Computed values

Formula, Symmetry, System, Theory, Surface energy γ [J/m^2]
La5Fe2B6, R-3m, (0001) surface, r2SCAN+rVV10, 0.84
ordered Sr0.8Ca0.2O(110), I4/m, terminated by SrO over SrO and CaO, r²SCAN, 1.01